Compound & Space group & System & Theory & Remark & Result & observed \\
\hline
YCoBC & No. 129 & - & DFT-r2SCAN & - & lightness (L*) 74; CIE 1976 a* coordinate 3; yellowness (b*) -2; CIELAB chroma 4 & - \\
Y6SbTe2Se3 & No. 12 & - & r2SCAN+rVV10 & - & density of states at the Fermi level with spin-orbit coupling 0.39 per eV per atom & - \\
Ti2Zn5Ge & No. 55 & - & DFT-r2SCAN & - & shortest Ti–Ge distance 2.62 angstrom; Zn–Zn nearest-neighbor distance 2.63 angstrom & - \\
R-Nb2O5 & C2/m & -2% uniaxial strain along [001] & DFT-HSE06 & - & calculated VBM–CBM gap 3.63 eV & unstrained Nb2O5 (phase not stated): band gap = 3.48 eV \\
Rb3Tl2InCl6 & C2/m & - & r2SCAN+rVV10 & - & 4p orbital population per Rb atom (occupied states) 6.0; DOS-weighted average of E − E_VBM over occupied Rb 4p states -9.79 eV; 6s orbital population per Tl atom (occupied states) 1.9; DOS-weighted average of E − E_VBM over occupied Tl 6s states -3.60 eV; 6p orbital population per Tl atom (occupied states) 0.7; 5s orbital population per In atom (occupied states) 1.9 & - \\
diamond(110)/TaNi2Ga interface & - & - & r2SCAN with HSE06 band edges & this method failed its lab check & Schottky barrier to the conduction band 4.34 eV; Schottky barrier to the valence band 0.96 eV & - \\
Ba3CaSn2 & Ibam & at 600 K & DFT-r2SCAN & - & frequency ω at which the normalized cumulative κL reaches 50% 25 1/cm; frequency ω at which the normalized cumulative κL reaches 90% 95 1/cm & - \\
Ba2AuIn4Ge3 & No. 115 & - & DFT-r2SCAN & - & small-sphere absorption in water over the 400–700 nm range 15 μm²/μm³; small-sphere absorption in water over the 700–1350 nm range 4.8 μm²/μm³ & - \\
Fe2RhPt & No. 123 & - & DFT-r2SCAN & - & mean atomic volume 13.5 Å³ per atom & - \\
Ti3WNi2 & No. 123 & - & DFT-r2SCAN & - & bare Drude plasma energy 4.50 eV; smallest principal Drude plasma energy ħω_p 3.78 eV; position of the lowest plasmon resonance 14.27 eV; solar absorptivity of the opaque material 40 %; fraction of daylight transmitted by a 10-nm-thick film 21 %; energy width ΔE of the hyperbolic window 0.00 eV & - \\
Cu3Sn & No. 194 & - & AM05 & doubtful: it includes the strain energy of another functional's geometry & formation enthalpy -0.02 eV atom⁻¹ & Cu3Sn (ε): formation enthalpy = -30 kJ/mol, or -0.0777 eV/atom \\
Ba2Bi2O2Se3 & No. 12 & - & r2SCAN+rVV10 & - & mean phonon frequency ⟨ω⟩ for Ba atoms 98 1/cm; mean phonon frequency ⟨ω⟩ for Bi atoms 86 1/cm; mean phonon frequency ⟨ω⟩ for O atoms 357 1/cm; mean phonon frequency ⟨ω⟩ for Se atoms 111 1/cm & - \\
monoclinic ZrO2 & - & gallium–nitrogen complex (Ga_Zr–N_O) & DFT-HSE06 & Ga_Zr–N_O(+6) may not be converged; the host may rearrange around Ga_Zr(+1) & association energy (Ga_Zr[+1] + N_O[+5] -> (Ga_Zr–N_O)[+6], > 0 is attractive) 2.21 eV & - \\
CdRuPdIn & F-43m & on the lattice of MgRuPdIn & DFT-r2SCAN & - & calculated VBM–CBM gap 0.00 eV & - \\
Sr2SnSb4 & No. 115 & - & r2SCAN+rVV10 & - & small-sphere absorption in water over the 400–700 nm range 13 μm²/μm³; small-sphere absorption in water over the 700–1350 nm range 9.8 μm²/μm³ & - \\
hcp Pd & - & - & DFT-r2SCAN & - & small-sphere absorption in water over the 400–700 nm range 15 μm²/μm³; small-sphere absorption in water over the 700–1350 nm range 3.6 μm²/μm³ & - \\
Mn3Co & No. 71 & - & DFT-r2SCAN & - & imaginary dielectric function ε2 (interband only) at 3 eV 18; imaginary dielectric function ε2 (interband only) at 5 eV 8.5 & - \\
LiLa2TaS4O2 & No. 1 & - & DFT-r2SCAN & - & formation enthalpy -2.42 eV atom⁻¹ & - \\
Zr2AlSi2 & No. 15 & - & DFT-PBEsol & - & near-Fermi-level density of states (DOS, window half-width ≈ 0.2 eV) 0.456 states/eV per atom; G_VRH 80.97 GPa; VRH Young's modulus 204.0 GPa; polycrystalline Poisson's ratio ν (Hill average) 0.260; longitudinal acoustic velocity (polycrystalline average) 6.870 km s⁻¹; transverse acoustic velocity vT in polycrystalline form 3.915 km s⁻¹ & - \\
ZrAuGa & No. 194 & neutral vacant gold site (Va_Au), Au-rich & DFT-r2SCAN & - & defect formation enthalpy ΔHf 1.83 eV & - \\
TlTbSe2 & No. 166 & - & r2SCAN+rVV10 & - & effective mass of conduction electrons within the a–b plane 0.50 m_e; c-axis electron effective mass 5.7 m_e & - \\
LaYBiTe & No. 160 & - & r2SCAN+rVV10 & - & quadrupole asymmetry parameter for bismuth 0.00; magnitude of e²qQ/h at the Bi site 33.5 MHz; highest pure quadrupole resonance frequency of bismuth 5.59 MHz; principal EFG component Vzz at the Te site -2.76 ×10²¹ V/m²; quadrupole asymmetry parameter for tellurium 0.00 & - \\
CaCu2Ge2 & No. 139 & - & DFT-r2SCAN & - & mean phonon frequency ⟨ω⟩ for Ca atoms 170 1/cm; mean phonon frequency ⟨ω⟩ for Cu atoms 138 1/cm; mean phonon frequency ⟨ω⟩ for Ge atoms 167 1/cm & - \\
Sn2OBrF & No. 67 & - & DFT-HSE06 & - & calculated Eg^dir 2.67 eV; calculated energy gap including spin-orbit interaction 2.38 eV; calculated direct gap Eg,dir with spin-orbit coupling included 2.65 eV & - \\